Calculated properties

compound & symmetry & system & theory & remark & result & observed \\
\hline
Lu$_{3}$Ti/Al$_{2}$O$_{3}$ interface & - & - & r²SCAN with HSE06 band edges & a learned potential made the glass; doubtful & p-SBH 5.00 eV & - \\
SmIr$_{3}$B$_{2}$ & P6/mmm & - & DFT-r2SCAN & - & avg. Bader charge (Sm) 1.67 e; avg. Bader charge (Ir) -0.58 e; avg. Bader charge (B) 0.03 e & - \\
Mn9Al2Si8O24(OH)8 & P-1 & - & r²SCAN+U & - & effective mass of electrons 0.48 m₀ & - \\
Sr$_{4}$OF$_{6}$ & P4$_{2}$/nmc & holes & HSE06+SOC & The holes are so heavy that they may hop rather than move in bands, which the calculation assumes & maximum power factor per unit relaxation time (PF/τ) at 300 K 2.0 ×10¹⁰ W/(m K² s); maximum power factor per unit relaxation time (PF/τ) at 600 K 1.1 ×10¹⁰ W/(m K² s) & - \\
CrTiVSe$_{4}$ & Cm & - & DFT-r2SCAN & - & magnetic moment per atom 0.00 μB/atom & - \\
Pb (100) grown on SrH$_{2}$ (100) & - & - & r²SCAN+rVV10 & - & d$_{min}$ (film–substrate) 2.14 Å; interface dipole Δ 0.475 eV & - \\
LaRhO$_{3}$ & Cmcm & temperature: 300 & Boltzmann equation in PET-MAD, on a structure that the potential relaxed and DFT didn't & - & wave-like tunneling fraction of κ$_{L}$ at 300 K from the Boltzmann transport equation with a machine learning potential 1.25 %; τ$_{4ph}$⁻¹/τ$_{tot}$⁻¹ for heat-carrying phonons at T = 300 K (machine-learned potential, Boltzmann equation) 4.7 %; phonon MFP at 50% of cumulative κ$_{L}$ at 300 K from the Boltzmann transport equation with an MLIP 43.4 nm; BTE-calculated a-axis lattice thermal conductivity κ$_{L}$ at T = 300 K using a machine learning potential (MLP) 24.17 W/m-K; lattice thermal conductivity along the b axis at 300 K from the Boltzmann transport equation with a machine-learning potential 12.16 W/m-K; c-axis phonon thermal conductivity κ$_{ph}$ at T = 300 K (Boltzmann transport equation, MLFF) 17.55 W/m-K & LaRhO3 (GdFeO3 type, Pnma): thermal conductivity 1.5 W/(m K) (polycrystal, 300 K) \\
BaAuAl2Si & I4mm & - & DFT-r2SCAN & - & real relative permittivity (n² − k²) at 633 nm 13; ε$_{2}$ at 633 nm 20 & - \\
Bi$_{2}$O$_{2}$S & I4/mmm & - & r²SCAN shifted to the HSE06 gap & - & long-wavelength limit of the optical refractive index n$_{∞}$ 3.01; ε$_{∞}$ 9.08; refractive index at a wavelength of 589 nm 3.39; long-wavelength refractive-index anisotropy 0.248; birefringence value (Δn) at λ = 589 nm 0.430; direct absorption onset at α = 1 μm⁻¹ 2.49 eV & - \\
PbAtF & P4/nmm & - & DFT-HSE06 & - & calculated E$_{g}$ 2.24 eV & - \\
La$_{11}$Cu$_{4}$In$_{9}$ & Cmmm & - & r²SCAN+rVV10 & - & bulk modulus B$_{0}$ 55 GPa & - \\
ZnIn$_{2}$Se$_{4}$ & I$\bar{4}$ & - & DFT-PBEsol & - & min. optical phonon freq. at Γ (imag. as negative) 64.85 cm⁻¹; mean κ$_{lat}$ (T = 300 K) 4.072 W/m-K; phonon thermal conductivity perpendicular to the c-axis at 300 K 3.836 W/m-K; c-axis component of the lattice thermal conductivity tensor at 300 K 4.544 W/m-K; mean phonon thermal conductivity κ$_{ph}$ at 300 K, excluding phonon-isotope scattering 4.130 W/m-K & - \\
K$_{4}$GaBr$_{5}$ & I4 & +1% biaxial strain in the (001) plane & DFT-r2SCAN & - & unit-cell parameter a 10.45 Å; c 6.566 Å; crystallographic density D$_{x}$ 2.896 g/cm^3; mean nearest-neighbour distance 3.172 Å; minimum distance from Ga to its nearest neighbors 2.776 Å; maximum first-shell bond length around gallium 3.263 Å & - \\
corundum-type V$_{2}$O$_{3}$ & R$\bar{3}$c & - & r²SCAN+D4 & - & formation enthalpy -2.70 eV per atom & formation enthalpy -296 kcal/mol (298 K) \\
ordered AlSb$_{0.25}$As$_{0.75}$ & P$\bar{4}$3m & - & r²SCANh & - & calculated E$_{g}$ 1.53 eV & - \\
ZrRhGe & Pnma & - & DFT-r2SCAN & - & electron-phonon coupling parameter λ$_{ep}$ 0.62; relative contribution of the three lowest phonon branches to λ 17 %; superconducting transition temperature 3.0 K; superconducting critical temperature T$_{c}$ (anisotropic calculation) 3.1 K; McMillan T$_{c}$ 3.2 K; Tc (Allen-Dynes) 3.3 K & - \\